compound	symmetry	functional	energy above hull [meV/atom]	cohesive energy [eV/atom]	states at Fermi level [per eV per atom]	unenhanced Sommerfeld coefficient [mJ/(mol K²)]	density [g/cm³]	formation energy with spin-orbit coupling [eV/atom]
Ta2Nb5Ir	#139	DFT-r2SCAN	21	7.14	0.64	12.00	12.18	-0.249